First-principles data

Crystal; Space group; Functional; Unit cell volume (8 atoms) [Å³]
Sn2InAu; P-6m2; MACE-MPA-0 (machine-learned potential); 215.8
TiS3; P21/m; r²SCAN; 154.2